Computed values

We ran DFT-PBEsol on Sc2GaN3 (space group C2/m) and found that its unit cell volume is 255.6 Å³ and its number of formula units Z is 4.

When PbSi5Ge6 (space group C222) is calculated with DFT-PBEsol, the volume of the conventional unit cell is 546.1 Å³, the number of formula units Z is 2 and the volume per atom is 22.75 Å³.

When LiC5 (space group Cmmm) is calculated with DFT-r2SCAN, the unit cell volume (24 atoms) is 199.0 Å³.

We ran r2SCAN+rVV10 on Cu3InAl2 (space group P4/mmm) and found that its cell volume (Z = 1) is 85.01 Å³.

When TiNbSb (space group I4mm) is calculated with DFT-PBEsol, the volume of the unit cell (6 atoms) is 108.6 Å³ and the volume per atom is 18.11 Å³.

We ran DFT-HSE06 on AlIn3PAsSb2 (space group Cm) and found that its volume of the conventional unit cell is 470.0 Å³ and its number of formula units Z is 2.

When MgGeN2 (magnesium germanium nitride) (space group R-3m) is calculated with DFT-PBEsol, the cell volume V (hexagonal axes) is 113.4 Å³ and the number of formula units Z is 3.

When Ta2W3Ge (space group R-3m) is calculated with mBEEF, the volume of the unit cell (hexagonal axes) is 292.5 Å³ and the number of atoms in the cell is 18.

When Pd3Rh4PtAg4 (space group Cm) is calculated with DFT-r2SCAN, the volume of the unit cell is 365.7 Å³ and the number of atoms in the cell is 24.

When CaY2H8 (space group Immm) is calculated with DFT-r2SCAN, the cell volume V is 211.9 Å³ and the number of formula units Z is 2.

We ran DFT-PBEsol on Nb2Ni2In (space group P4/mbm) and found that its cell volume (10 atoms) is 151.5 Å³.

We ran DFT-PBEsol on Ag2HgBr4 (silver tetrabromomercurate) (space group I-42m) and found that its unit-cell volume (14 atoms) is 430.5 Å³.

When PdPtZn6 (space group P4/mmm) is calculated with DFT-r2SCAN, the unit-cell volume is 111.4 Å³ and the number of formula units Z is 1.

We ran DFT-r2SCAN on Ti2VPd (space group P42/mmc) and found that its unit-cell volume is 122.7 Å³ and its number of atoms in the cell is 8.

We ran DFT-r2SCAN on Lu2NpSc2Pt5 (space group Cmcm) and found that its volume of the conventional unit cell (Z = 4) is 817.6 Å³.

We ran DFT-PBEsol on LuAgSe2 (space group P-421m) and found that its cell volume (8 atoms) is 180.2 Å³.

When W2IrPt (space group P4/mmm) is calculated with DFT-HSE06, the conventional cell volume is 59.55 Å³ and the number of atoms in the cell is 4.

We ran vdW-DF-C09 on rock-salt TlCl (space group Fm-3m) and found that its unit-cell volume (8 atoms) is 255.1 Å³ and its volume per atom is 31.89 Å³.

We ran r2SCAN+rVV10 on TiGe3O8 (space group P2/m) and found that its unit cell volume is 114.4 Å³, its number of formula units Z is 1 and its volume per atom is 9.529 Å³.

When Ta4AlC3 MAX phase is calculated with r2SCANh, the volume of the unit cell (Z = 2) is 203.5 Å³ and the volume per atom is 12.72 Å³.

When Y2ScInN (space group P4/mmm) is calculated with DFT-PBEsol, the cell volume V (5 atoms) is 100.8 Å³.

We ran BLYP on wurtzite-stannite Cu2CdGeS4 (space group Pmn21) and found that its volume of the unit cell (Z = 2) is 348.6 Å³ and its volume per atom is 21.79 Å³.

We ran r2SCAN+rVV10 on Ba8AuO2 (space group C2/m) and found that its unit-cell volume is 1115 Å³ and its number of formula units Z is 2.

We ran SevenNet-0 (machine-learned potential) on Ba2Sc2Ag2S4TeSe (space group Amm2) and found that its conventional cell volume is 603.1 Å³ and its number of atoms in the cell is 24.